{"formula": "La6Ru2Sn", "sg": "C2/m", "xc": "r2SCAN", "CIELAB lightness": 79, "a*": 1, "CIE 1976 b* coordinate": 1, "chroma C*": 2}
{"formula": "Ra3GaN3", "sg": "P63/m", "xc": "r2SCAN+rVV10", "CIELAB lightness": 57, "a*": -2, "CIE 1976 b* coordinate": -3, "chroma C*": 4}
{"formula": "Y6BiTe5", "sg": "C2/m", "xc": "r2SCAN+rVV10", "CIELAB lightness": 48, "a*": 5, "CIE 1976 b* coordinate": -14, "chroma C*": 15}
{"formula": "CaZnIn2", "sg": "Cmcm", "xc": "r2SCAN", "CIELAB lightness": 85, "a*": 1, "CIE 1976 b* coordinate": -1, "chroma C*": 1}
{"formula": "La2RhPtZn4", "sg": "Amm2", "xc": "r2SCAN", "CIELAB lightness": 77, "a*": -2, "CIE 1976 b* coordinate": -2, "chroma C*": 3}
{"formula": "V5CrGa2", "sg": "I4/mmm", "xc": "r2SCAN", "CIELAB lightness": 81, "a*": 0.00, "CIE 1976 b* coordinate": 0.00, "chroma C*": 0.00}
{"formula": "Y5Te", "sg": "P4/mmm", "xc": "r2SCAN", "CIELAB lightness": 74, "a*": 0.00, "CIE 1976 b* coordinate": 0.00, "chroma C*": 0.00}
{"formula": "Sc4Ir2CuZn", "sg": "R-3m", "xc": "r2SCAN", "CIELAB lightness": 67, "a*": 5, "CIE 1976 b* coordinate": 1, "chroma C*": 6}
{"formula": "Ag6AuSn", "sg": "Pmm2", "xc": "r2SCAN", "CIELAB lightness": 90, "a*": -1, "CIE 1976 b* coordinate": 7, "chroma C*": 7}
{"formula": "Sc2NiRh", "sg": "P4/mmm", "xc": "r2SCAN", "CIELAB lightness": 67, "a*": 13, "CIE 1976 b* coordinate": 7, "chroma C*": 15}
{"formula": "Sr2MgCu4Ge3", "sg": "P-4m2", "xc": "r2SCAN", "CIELAB lightness": 77, "a*": 3, "CIE 1976 b* coordinate": 10, "chroma C*": 11}
{"formula": "Y3AgGa2", "sg": "P4/mmm", "xc": "r2SCAN", "CIELAB lightness": 82, "a*": 1, "CIE 1976 b* coordinate": -1, "chroma C*": 1}
{"formula": "MgZr2Rh3", "sg": "P4/mmm", "xc": "r2SCAN", "CIELAB lightness": 71, "a*": 6, "CIE 1976 b* coordinate": 2, "chroma C*": 6}
{"formula": "AgGa6Al", "sg": "P-1", "xc": "r2SCAN", "CIELAB lightness": 92, "a*": 0.00, "CIE 1976 b* coordinate": 0.00, "chroma C*": 0.00}
{"formula": "Ta5Fe4Ru", "sg": "P4/mmm", "xc": "r2SCAN", "CIELAB lightness": 78, "a*": -1, "CIE 1976 b* coordinate": 1, "chroma C*": 2}
{"formula": "Y2FeIn", "sg": "P4/mmm", "xc": "r2SCAN", "CIELAB lightness": 75, "a*": -2, "CIE 1976 b* coordinate": -3, "chroma C*": 3}
{"formula": "Hf2AuC", "sg": "R-3m", "xc": "r2SCAN", "CIELAB lightness": 75, "a*": 7, "CIE 1976 b* coordinate": 13, "chroma C*": 15}
{"formula": "La2AsTe", "sg": "P4/mmm", "xc": "r2SCAN+rVV10", "CIELAB lightness": 60, "a*": -3, "CIE 1976 b* coordinate": -1, "chroma C*": 3}
{"formula": "Hf2ZnP", "sg": "P2_1/m", "xc": "r2SCAN", "CIELAB lightness": 74, "a*": 1, "CIE 1976 b* coordinate": 3, "chroma C*": 3}
{"formula": "La5Au4Ga", "sg": "P4/mmm", "xc": "r2SCAN", "CIELAB lightness": 83, "a*": -4, "CIE 1976 b* coordinate": 9, "chroma C*": 10}
{"formula": "ZrPd2Zn3", "sg": "P6/mmm", "xc": "r2SCAN", "CIELAB lightness": 77, "a*": 2, "CIE 1976 b* coordinate": -1, "chroma C*": 2}
{"formula": "ScPtAlSi", "sg": "Cmc21", "xc": "r2SCAN", "CIELAB lightness": 77, "a*": 0.00, "CIE 1976 b* coordinate": 1, "chroma C*": 1}
{"formula": "La2Pd4ZnSb3", "sg": "P-4m2", "xc": "r2SCAN", "CIELAB lightness": 73, "a*": 0.00, "CIE 1976 b* coordinate": 6, "chroma C*": 6}
{"formula": "Ba2Bi3", "sg": "P4/mbm", "xc": "r2SCAN+rVV10", "CIELAB lightness": 72, "a*": 6, "CIE 1976 b* coordinate": 1, "chroma C*": 6}